Simulation summary

crystal  symmetry  system  theory  remark  result
NiSi<sub>6</sub>Tc<sub>5</sub>Y<sub>3</sub>  #22  -  PBEsol  -  thermal pressure coefficient at 300 K (PBEsol) 3.06 MPa/K
AlF<sub>6</sub>LiNa<sub>2</sub>  #225  -  r²SCAN+rVV10  -  total magnetic moment per atom 0.00 Bohr magnetons per atom
Au<sub>3</sub>CuNa<sub>2</sub>  #166  -  linear response in PBEsol  -  electron-phonon coupling constant 0.20
TiAl3  P4/mmm  -  PBEsol  -  density of states within about 0.2 eV of the Fermi energy 0.753 states/eV per atom; average Fermi velocity 3.839 10⁵ m/s
AlGaO<sub>4</sub>Zn  #160  -  mBJ  -  computed band-gap energy 3.42 eV
As<sub>2</sub>BaCdSn  #36  -  r²SCAN, of the electrons alone, at long wavelengths  -  refractive index anisotropy (Δn) 0.233; index of refraction (n) 3.380
α-hafnium  -  P = 6 GPa  WC  -  density of states within about 0.2 eV of the Fermi energy 0.782 states/eV per atom; average Fermi velocity 3.481 10⁵ m/s
Cu<sub>2</sub>FeGaTe<sub>4</sub>  #115  -  r²SCAN+rVV10  -  m*<sub>DOS</sub>,e 2.13 mₑ; smallest principal value of the conduction-band effective mass tensor 0.73 mₑ; m*<sub>e</sub> along the heaviest axis 4.20 mₑ; vertical energy gap from the conduction band edge to the next band up 0.13 eV; valence-band DOS effective mass 3.67 mₑ; effective hole mass m<sub>h</sub>* along the direction of smallest mass 0.59 mₑ
C<sub>2</sub>HfNb  #123  -  PBEsol  without LO-TO splitting  highest optical phonon frequency at Γ 634 cm^-1
IrN<sub>2</sub>Th<sub>2</sub>  #139  -  PBEsol  -  calculated density 13.90 g/cm3; density of states at the Fermi level 0.32 per eV per atom
vanadium diantimonide  #58  -  r2SCAN  -  calculated density 6.79 g/cm3; energy relative to competing phases 47 meV atom⁻¹; cohesive energy (E<sub>coh</sub>) 3.39 eV atom⁻¹; density of states at the Fermi level 0.74 per eV per atom
CoH<sub>6</sub>MgNa  #216  -  r2SCAN  -  total magnetic moment per atom 0.00 Bohr magnetons per atom